DFT results

* Ag4MoWO8 (space group F-43m): DFT-LDA (remark: doubtful: it includes the strain energy of another functional's geometry) formation energy -1.35 eV/atom
* Mg2ScCr3S8 (space group R-3m): r2SCAN + spin-orbit coupling magnetic anisotropy constant -0.076 MJ/m³, magnetic anisotropy energy -0.043 meV per magnetic atom